- Cr2O5 [Cmcm]: r2SCAN+U+rVV10 electron mass parallel to the a-axis 4.5 m_0, electron effective mass along c 36 m_0
- InGaWO6 [P-31c, #163], 600 K: DFT (r2SCAN) median heat-carrier MFP 24 nm, median heat-carrier speed 3.0 km s⁻¹, τ_median of heat-conducting phonons 5.6 ps